We ran PET-MAD-S 1.6 (machine-learned potential) on Ti6AlSiC4 [No. 187] and found that its volume of the conventional unit cell is 149.1 Å³ and its number of formula units Z is 1.